Calculated properties

PbZnO2 (P4mm) was studied in r2SCAN (remark: doubtful: it includes the strain energy of another functional's geometry), where its formation energy equals -1.28 eV atom⁻¹.
RbNaS (P-6m2) was studied in SCAN+rVV10, where its formation energy equals -1.22 eV atom⁻¹.
Within rVV10, L12 Cu3Au (Pm-3m) is found to have a formation energy of -0.02 eV atom⁻¹. When it is measured, the formation enthalpy is -26.8 kJ/mol, or -0.0694 eV/atom (L12).
Within r2SCAN, Ba6Pt3Au (P21/m) is found to have a formation energy of -0.75 eV atom⁻¹.
Nb2RhS6 (C2/m) was studied in r²SCAN+rVV10, where its formation energy equals -0.96 eV atom⁻¹.
Within r²SCAN+rVV10, Cd2MnTe3 (P3m1) is found to have a formation energy of -0.52 eV atom⁻¹.
Within r2SCAN, Ba2Pd5As3 (Ibam) is found to have a formation energy of -0.76 eV atom⁻¹.
Within r²SCAN+U, V4O7F5 (P1) is found to have a formation energy of -2.56 eV atom⁻¹.
Within vdW-DF3-opt2, HfCu2 (P6/mmm) (remark: doubtful: it includes the strain energy of another functional's geometry) is found to have a formation energy of -0.18 eV atom⁻¹.
RbGe (I41/acd) was studied in r2SCAN, where its formation energy equals -0.27 eV atom⁻¹.
Within r2SCAN, NbV2Ir (Ama2) is found to have a formation energy of -0.48 eV atom⁻¹.
Within LDA, LiBa2NS (P4/mmm) is found to have a formation energy of -1.38 eV atom⁻¹.
Sm2Co3Ge5 (Ibam) was studied in r2SCAN, where its formation energy equals -0.55 eV atom⁻¹.
Within r2SCAN, YScZn (Pnma) is found to have a formation energy of -0.28 eV atom⁻¹.
Within HSE06, NiGe(BO3)2 (R-3) is found to have a formation energy of -2.07 eV atom⁻¹.
Within r2SCAN, Zr3FeGe3 (C2/m) is found to have a formation energy of -0.74 eV atom⁻¹.